DFT results

spin-polarised G₀W₀@HSE06 (with r²SCAN+U's spin-orbit coupling added) gives HgNi3XeO8 in R-3m, No. 166 (start: HSE06) a HSE06+G0W0 band gap with spin-orbit coupling of 3.49 eV, a splitting between majority- and minority-spin CBMs (HSE06-based G0W0, SOC included) of 0.00 eV and a HSE06+G0W0+SOC energy of the lowest empty d level relative to the conduction band minimum of 1.98 eV.